Calculated properties

Formula & Space group & Case & Theory & Result \\
\hline
tetragonal ScNiP$_{2}$ & P4/nmm, #129 & - & r2SCAN & Bader partial charge averaged over Sc sites 1.63 e; Bader partial charge averaged over Ni sites 0.03 e; Bader partial charge averaged over P sites -0.83 e \\
cubic HoRh(110) on cubic MgAg(110) & - & - & r2SCAN+rVV10 & interfacial work of separation 2.58 J/m2; shortest nearest-neighbour distance across the interface 2.85 angstrom; Φ(HoRh) − Φ(MgAg) -0.38 eV \\
BaZnTe2O7 & Ama2 & C on O's site, site 4b at 0.25 0.48 0.97 & HSE06 & (4+/3+) transition level above the valence band 1.29 eV; (4+/3+) transition level below the conduction band 2.28 eV; (3+/2+) triple donor level above the valence band 1.34 eV; (3+/2+) triple donor level below the conduction band 2.23 eV; (2+/0) transition level above the valence band 2.11 eV; (2+/0) transition level below the conduction band 1.46 eV \\
Sc2Mg2Pd3 & R-3m & - & r2SCAN & bulk modulus B 87 GPa \\